compound	space group	theory	result
monoclinic HfY2Rb3S6	C2/m	r2SCAN+rVV10	cell volume V (Z = 2) 611.3 Å³
tetragonal Hf3Se2	I4/mmm	rev-vdW-DF2	volume of the conventional unit cell (Z = 2) 211.1 Å³